compound  space group  case  functional  result
Ba₂AlTeO₆  R-3m, No. 166  -  r²SCAN  m*_DOS (electrons) 1.8 m_0; CB effective density of states at 300 K 6.1e+19 cm^-3; ΔE to next CB 0.26 eV; hole effective mass mh* 2.3 m_0; density of states effective mass of holes 5.8 m_0; valence band effective density of states Nv at 300 K 3.5e+20 cm^-3
NaCaPS₄  P2₁/m, No. 11  -  r²SCAN  average volume per atom 23 A^3/atom
Cs₂BO₂(OH)  Pnma, No. 62  -  HSE06  computed bandgap 4.7 eV
LaYInGa  P4mm, No. 99  -  r²SCAN  G-modulus 27.9 GPa; E 72.3 GPa; Poisson's ratio ν 0.30; ρ 6.42 g/cm^3; bulk modulus −V(∂P/∂V) 59.0 GPa; universal elastic anisotropy index 2.0
C10H10Br2O2  Cc  -  r2SCAN + SOC  spin splitting of the valence band 5 meV; k-linear spin-splitting coefficient of the valence band 0.10 eV Å; conduction-electron spin splitting 0.00 meV
Zr₂Pt₂InSb  I-42d, No. 122  -  r²SCAN  hole effective mass mh* in the (001) plane 1.0 m_0; hole effective mass along the c axis 1.3 m_0
CaCuAs  P63/mmc  Ge on As's site  HSE06  (0/-) acceptor level above the valence band 0.00 eV; (0/-) acceptor level below the conduction band 0.52 eV
cubic ZnAl₂O₄(111) on a rocksaline MgMoN₂(0001) substrate  -  -  r2SCAN+rVV10  shortest distance across the interface 2.01 Å
AlV3O9  C2/c  -  r2SCAN+U  net magnetic moment μ 0.0 μ_B/atom
orthorhombic silver indium sulfide  -  -  r²SCAN  vibrational free energy at 50 K 30 meV/atom; vibrational free energy at 100 K 24 meV/atom; vibrational free energy at 200 K 0.0 meV/atom; vibrational free energy at 298 K -34 meV/atom; vibrational free energy at 600 K -181 meV/atom; vibrational free energy at 1000 K -436 meV/atom
Ca2CuFeO3Se  P4/nmm  -  r²SCAN  Se 4p electron count per atom (filled states) 5.1; selenium 4p band centre (filled states only, valence band top at zero) -3.68 eV
YMnCo  Imma, No. 74  -  r²SCAN  Y 4d partial density of states at the Fermi level per eV per Y atom 0.56; Mn 3d partial density of states at the Fermi level per eV per Mn atom 0.52; Co 3d partial density of states at the Fermi level per eV per Co atom 0.45